First-principles data

Task: estimate the r2SCAN result for RbNaBr6 (space group P2/m).
Answer: formation energy per atom -0.97 eV per atom

Task: estimate the PW91 result for ordered TiGa₀.₅Al₀.₅ (space group Pmmm).
Answer: DOS within ~0.2 eV of EF 0.827 states/eV per atom

Task: estimate the HSE06 result for Ca₂Zr₃O₈ (space group R-3m).
Answer: formation energy per atom -3.42 eV per atom

Q: What does PBE give for In2AlP2As (space group P3m1) (at 0.5 GPa) (remark: doubtful)?
A: The static dielectric constant ε0 is 13.8.